Computed values

Cu2ScTe3 [C2/m] was studied in r²SCAN+rVV10, where its V_zz at the Sc nucleus equals -1.77 ×10²¹ V/m², its asymmetry parameter of the electric field gradient at Sc equals 0.21, its abs(C_Q) for Sc equals 9.42 MHz and its Sc NQR frequency ν_NQR (highest line) equals 2.01 MHz.
Within r²SCAN+rVV10, Fm-3m Ac (111) on top of Pmmn TaNi3 (010) is found to have a separation work of 3.57 J/m², a minimum atom–atom distance between film and substrate of 2.56 Å and a work function of the film minus that of the substrate of -1.61 eV.